r²SCAN gives NiSc₂As₂ (space group P6₃/mmc) a Re(ε) at 633 nm of 9.2 and an ε2 at 633 nm of 12. HSE predicts that Cs₉C₂N₂I₇ (space group P2/m) has a calculated smallest valence-to-conduction band separation at the same k-point of 4.97 eV. r2SCAN + SOC predicts that SnCa₂O₂Se₂ (space group C2/m) has a valence-band spin-splitting energy of 0.00 meV, a valence-band spin-splitting coefficient α of 0.00 eV Å, a conduction-band spin splitting of 0.00 meV and a spin-splitting strength α in the conduction band of 0.00 eV Å. GGA-PBEsol predicts that the (10-10) surface of ZnMo₂N (space group P6₃/mmc) has a surface energy of 2.2 J/m2. r²SCAN predicts that Sc9Al3N2 (space group P-3m1) has an average volume per atom of 19 A^3/atom. r2SCAN with HSE06's shift gives a-Se-Sb-Ge (39 at.% Sb and 21 at.% Ge, balance Se) (remark: a learned potential made the glass; this method failed a lab check: Tauc gap, between like materials) a calculated Tauc gap of 0.692 eV. r2SCAN+rVV10 shifted to the HSE06 gap predicts that Br (space group Cmce) has a RI (long-wavelength limit) of 2.50, a high-frequency relative permittivity of 6.26, a refractive index at a wavelength of 589 nm of 2.87, a long-wavelength Δn of 1.450, a birefringence at 589 nm of 1.988 and an E_onset (direct absorption, α = 1/μm) of 2.88 eV. r2SCAN+D3(BJ) gives Ag2CdSiS2Se2 (space group C2) (+1.6% uniaxial strain along [010]) an effective mass of electrons of 0.17 mₑ. r2SCAN+rVV10 gives a-C:H (18 at.% H, density 2.378 g/cm³) (remark: a learned potential made the glass; this method failed its lab check; its conductivities tend to be low) an Allen–Feldman κ at 100 K of 0.405 W m⁻¹ K⁻¹, an Allen–Feldman κ at 150 K of 0.743 W m⁻¹ K⁻¹, an Allen–Feldman κ at 200 K of 1.08 W m⁻¹ K⁻¹, an Allen–Feldman κ at 250 K of 1.38 W m⁻¹ K⁻¹, an Allen–Feldman κ at 400 K of 2.02 W m⁻¹ K⁻¹ and an Allen–Feldman κ at 500 K of 2.28 W m⁻¹ K⁻¹. r²SCAN gives PuPtCd₂O₆ (space group C2/m) an energy separation to the next valence band of the same spin of 0.04 eV. r2SCAN with HSE06's shift gives amorphous Ga38In37Sn25 oxide (remark: a learned potential made the glass) a refractive index (633 nm) of 2.023. r²SCAN predicts that Sc₇Y (space group Fm-3m) has an orbital-resolved DOS at EF for Y 4d (eV⁻¹ per Y atom) of 0.92 and an orbital-resolved DOS at EF for Sc 3d (eV⁻¹ per Sc atom) of 0.91.